- CdF$_8$Hg$_2$Li (space group P$\bar{1}$): r²SCAN formation energy relative to the convex hull 55 meV/atom, cohesive energy 2.81 eV atom⁻¹, electronic density of states at the Fermi level N(E$_F$) 0.34 per eV per atom, band value of the electronic specific heat coefficient 9.7 mJ/(mol K²), volumetric mass density 7.04 g/cc, E$_{form}$ (SOC) -1.928 eV atom⁻¹
- AuBa$_2$Si (space group Cmcm): r²SCAN formation energy relative to the convex hull 64 meV/atom, cohesive energy 3.64 eV atom⁻¹, electronic density of states at the Fermi level N(E$_F$) 0.60 per eV per atom, band value of the electronic specific heat coefficient 5.64 mJ/(mol K²), volumetric mass density 5.93 g/cc, E$_{form}$ (SOC) -0.589 eV atom⁻¹
- As$_2$MgNi$_5$ (space group Immm): r²SCAN formation energy relative to the convex hull 41 meV/atom, cohesive energy 4.09 eV atom⁻¹, electronic density of states at the Fermi level N(E$_F$) 0.59 per eV per atom, band value of the electronic specific heat coefficient 11.12 mJ/(mol K²), volumetric mass density 7.37 g/cc
- CaFeIrP2 (space group I-4m2): r²SCAN formation energy relative to the convex hull 81 meV/atom, cohesive energy 4.94 eV atom⁻¹, electronic density of states at the Fermi level N(E$_F$) 0.56 per eV per atom, band value of the electronic specific heat coefficient 6.65 mJ/(mol K²), volumetric mass density 7.41 g/cc, E$_{form}$ (SOC) -0.803 eV atom⁻¹
- HfNi$_2$Sb$_2$Zn (space group I$\bar{4}$2d): r²SCAN formation energy relative to the convex hull 9 meV/atom, cohesive energy 4.19 eV atom⁻¹, electronic density of states at the Fermi level N(E$_F$) 0.04 per eV per atom, band value of the electronic specific heat coefficient 0.48 mJ/(mol K²), volumetric mass density 9.27 g/cc, E$_{form}$ (SOC) -0.484 eV atom⁻¹
- NiAg2SnTe4 (space group I-42m): PBEsol+DMFT coefficient of the T-linear term in the electronic heat capacity 19.344 mJ/(mol K²)
- FePdRh (space group I4mm): r²SCAN formation energy relative to the convex hull 79 meV/atom, cohesive energy 4.84 eV atom⁻¹, electronic density of states at the Fermi level N(E$_F$) 0.57 per eV per atom, band value of the electronic specific heat coefficient 4.02 mJ/(mol K²), volumetric mass density 10.5 g/cc
- AsCdPPb (space group I2$_1$2$_1$2$_1$): PET-OMAD-S (machine-learned potential) lowest optical phonon frequency at Γ (imaginary shown as negative) 44.13 cm-1, average linear thermal expansion coefficient at 300 K 4.092 10⁻⁶/K, Grüneisen parameter at 300 K 0.437, C$_p$ at 300 K 94.52 J/(mol K), S(298.15 K) 160.32 J/(mol K)
- In$_4$NiPd$_3$ (space group Im$\bar{3}$m): PBEsol average linear thermal expansion coefficient at 300 K 18.70 10⁻⁶/K, Grüneisen parameter at 300 K 3.183, C$_p$ at 300 K 207.04 J/(mol K), S(298.15 K) 348.40 J/(mol K)
- glassy Mo-W-B (33 at.% W and 15 at.% B, balance Mo): r²SCAN (remark: a learned potential made the glass) vibrational entropy at 300 K 3.75 k_B per atom, zero-point vibrational energy 39.1 meV/atom
- Nb6CrGa2 (space group P-62m): r²SCAN formation energy relative to the convex hull 114 meV/atom, cohesive energy 5.44 eV atom⁻¹, electronic density of states at the Fermi level N(E$_F$) 0.86 per eV per atom, band value of the electronic specific heat coefficient 18.27 mJ/(mol K²), volumetric mass density 8.21 g/cc
- In$_3$Rh$_4$Ta (space group P4/mmm): r²SCAN formation energy relative to the convex hull 28 meV/atom, cohesive energy 5.12 eV atom⁻¹, electronic density of states at the Fermi level N(E$_F$) 0.53 per eV per atom, band value of the electronic specific heat coefficient 10.08 mJ/(mol K²), volumetric mass density 11.91 g/cc, E$_{form}$ (SOC) -0.511 eV atom⁻¹